{"formula": "LiLa4AlTiO10", "sg": "Cmc21", "xc": "DFT (r2SCAN)", "volume [Å³ per atom]": 12.3}
{"formula": "TaNb2Rh3", "sg": "P4/mmm", "xc": "v2-sregTM", "density of states within about 0.2 eV of the Fermi level [states/eV per atom]": 0.811}
{"formula": "C26H24N2O4", "sg": "P-1", "xc": "r2SCAN+rVV10", "electrons per atom (filled shells, N 2p)": 3.6, "band centre from the valence band top (filled shells, N 2p) [eV]": -3.85}
{"formula": "Al5N2P2Sb", "sg": "R3m", "case": "using the Ga5N2P2Sb cell parameters", "xc": "DFT-PBEsol", "lowest optical phonon at the zone centre (negative if imaginary) [cm⁻¹]": 47.40}
{"formula": "Mg3Pt4Ge4", "sg": "Immm", "xc": "DFT (r2SCAN)", "resistivity times mean free path along worst axis [×10⁻¹⁶ Ω m²]": 18.9}
{"formula": "MgSc2SiO6", "sg": "R3", "xc": "DFT-PBEsol", "lowest optical phonon at the zone centre (negative if imaginary) [cm⁻¹]": 224.8, "mean electronic relative permittivity": 4.191, "long-wavelength refractive index (mean over directions)": 2.047, "birefringence (extraordinary less ordinary index)": -0.061}
{"formula": "Ni3(AsO4)2", "sg": "P-1", "xc": "r2SCAN+U", "mean electron effective mass [electron masses]": 0.42}
{"formula": "Zr4RhPd3", "sg": "Pm", "xc": "DFT (r2SCAN)", "unscreened plasma energy of free electrons [eV]": 2.91, "least unscreened plasma energy over polarisations [eV]": 2.73, "lowest plasmon [eV]": 14.21, "plasmonic quality −ε1/ε2 at 633 nm": 0.03, "sunlight absorbed by an opaque piece [%]": 44, "daylight through a 10 nm film [%]": 25}
{"formula": "Cd2ZnSe2S", "sg": "Cmc21", "case": "interstitial H, in the growth that favours it most", "xc": "r2SCAN+rVV10 with HSE06 band edges", "formation energy with Fermi level at valence band top (charge +1) [eV]": 0.58, "formation energy with Fermi level at valence band top (charge -1) [eV]": 3.82}
{"formula": "ilmenite LiNbO3", "case": "Nb-on-Li antisite defect (Nb_Li)", "xc": "hybrid DFT (HSE06)", "remark": "further charges may be stable", "transition level above valence band (+4/+3) [eV]": 3.52, "transition level below conduction band (+4/+3) [eV]": 1.98, "transition level above valence band (+3/+2) [eV]": 4.07, "transition level below conduction band (+3/+2) [eV]": 1.43, "transition level above valence band (+2/-2) [eV]": 4.39, "transition level below conduction band (+2/-2) [eV]": 1.11}
{"formula": "Fe53B33Co14 amorphous alloy", "xc": "DFT (r2SCAN)", "remark": "a learned potential made the glass", "harmonic heat capacity (500 K) [J/(g K)]": 0.554, "harmonic heat capacity (600 K) [J/(g K)]": 0.567}
{"formula": "TbPt4In", "sg": "F-43m", "xc": "DFT (r2SCAN)", "nearest neighbours (Pt–Pt) [Å]": 2.67, "nearest neighbours (Pt–In) [Å]": 3.15, "nearest neighbours (Tb–Pt) [Å]": 3.15}
{"formula": "WRu3Al2", "sg": "P4/mmm", "case": "(100)-plane biaxial strain: +1%", "xc": "HISS", "lowest optical phonon at the zone centre (negative if imaginary) [cm⁻¹]": 112.2}
{"formula": "HfPt5Al", "sg": "P4/mmm", "case": "(001) surface", "xc": "DFT (r2SCAN)", "surface energy [J/m²]": 1.97}
{"formula": "a-Se43Ge28Te24Sb5", "xc": "r2SCAN+rVV10", "remark": "a learned potential made the glass", "density [g/cm³]": 4.80}
{"formula": "(100) Co2Pt2Ni3 surface", "sg": "C2/m", "case": "4.0 Å thick", "xc": "DFT-PBEsol", "surface energy [J/m²]": 2.64}
{"formula": "CaPdZn3", "sg": "Cmcm", "xc": "DFT (r2SCAN)", "mean Bader charge (Ca) [e]": 1.37, "mean Bader charge (Pd) [e]": -0.81, "mean Bader charge (Zn) [e]": -0.19}
{"formula": "ReAuGa2", "sg": "Pmma", "xc": "HISS", "computed band gap [eV]": 0.00}
{"formula": "Ba3MgSi2O8", "sg": "P-3", "case": "hole-type charge carriers", "xc": "HSE06+SOC", "remark": "The holes are so heavy that they may hop rather than move in bands, which the calculation assumes", "Seebeck coefficient at 300 K (doping 1e+18 per cm³) [μV/K]": 717, "Seebeck coefficient at 300 K (doping 1e+19 per cm³) [μV/K]": 519, "Seebeck coefficient at 300 K (doping 1e+20 per cm³) [μV/K]": 321, "Seebeck coefficient at 300 K (doping 1e+21 per cm³) [μV/K]": 132}
{"formula": "Sc3InO", "sg": "Cm", "xc": "DFT (r2SCAN)", "states at the Fermi level [per eV per atom]": 0.52}
{"formula": "rutile SnO2", "sg": "P42/mnm", "case": "Ga on Sn's site next to Nb on Sn's site", "xc": "DFT (r2SCAN)", "binding energy (positive if they attract) (Ga_Sn(-1) + Nb_Sn(+1) → Ga_Sn–Nb_Sn(0)) [eV]": 0.55}
{"formula": "HfFe5", "sg": "F-43m", "case": "at 2.5 GPa", "xc": "hybrid DFT (HSE06)", "lowest optical phonon at the zone centre (negative if imaginary) [cm⁻¹]": 160.2}
{"formula": "Sr2TiIrO6", "sg": "C2/m", "xc": "hybrid DFT (HSE06)", "computed gap of one spin [eV]": 2.84}
{"formula": "FeAl5", "sg": "Pmma", "xc": "DFT (r2SCAN)", "shear modulus [GPa]": 50.9, "Young's modulus [GPa]": 128, "Poisson ratio": 0.26, "density [g/cm³]": 3.51, "hydrostatic bulk modulus [GPa]": 77.5, "universal anisotropy index": 2.7}
{"formula": "Y3NiIr2Al3", "sg": "P-62m", "xc": "DFT (r2SCAN)", "states at Fermi level with spin-orbit coupling [per eV per atom]": 0.60, "cohesive energy with spin-orbit coupling [eV/atom]": 5.32}
{"formula": "RbKCd3O4", "sg": "Cm", "xc": "r2SCAN+SOC", "valence spin splitting [meV]": 1, "conduction spin splitting [meV]": 0.00}
{"formula": "BiAuSeS", "sg": "R3m", "case": "conduction-band electrons", "xc": "HSE06+SOC", "Seebeck coefficient at 300 K (doping 1e+18 per cm³) [μV/K]": -352, "Seebeck coefficient at 300 K (doping 1e+19 per cm³) [μV/K]": -169, "Seebeck coefficient at 300 K (doping 1e+20 per cm³) [μV/K]": -55}
{"formula": "YPS4", "sg": "I41/acd", "case": "missing Y atom (v_Y), Wyckoff site 8a, x = 0, y = 0.25, z = 0.38", "xc": "r2SCAN with HSE06 band edges", "remark": "further charges may be stable", "zero phonon line (electron capture at charge -2) [eV]": 1.66, "relaxation energy (electron capture at charge -2) [eV]": 0.44, "mean phonon energy (electron capture at charge -2) [meV]": 38, "lower bound on the Huang Rhys factor (electron capture at charge -2)": 11.6, "classical barrier to nonradiative capture (electron capture at charge -2) [eV]": 0.84, "emission peak if radiative (electron capture at charge -2) [eV]": 1.22}
{"formula": "Pt(111) on Al2SiO5(001) (andalusite structure)", "xc": "r2SCAN+rVV10", "remark": "this method failed a lab check: a work of adhesion's change between two substrates", "work of separation [J/m²]": 0.98, "work of adhesion (at most twice the metal's surface energy) [J/m²]": 0.98, "contact angle [degrees]": 122}
{"formula": "Sc3CoGa5", "sg": "P-62m", "xc": "DFT (r2SCAN)", "reflectance (450 nm) [%]": 49, "reflectance (550 nm) [%]": 54, "reflectance (633 nm) [%]": 56, "reflectance (650 nm) [%]": 55}
{"formula": "(11-20) wurtzite BeTe surface", "xc": "DFT (r2SCAN)", "surface ionization energy [eV]": 5.51}
{"formula": "FeB-type ZrGe", "case": "(001)-plane biaxial strain: -1.5%", "xc": "DFT (r2SCAN)", "lattice constant a [Å]": 6.994, "lattice constant b [Å]": 3.855, "lattice constant c [Å]": 5.456, "density [g/cm³]": 7.398, "mean distance to the nearest neighbour [Å]": 2.678, "shortest distance from Ge to its first shell of neighbours [Å]": 2.619}